Simulation summary

When TiV₂S₇ in P-1, #2 is calculated with r²SCAN+rVV10 (remark: the magnetic order is undecided), the magnetic moment is 2.0 μB/formula unit.
When CsAu₃S₂ in P-3m1, #164 is calculated with DFT (r2SCAN), the magnetic moment is 0.00 μB/formula unit.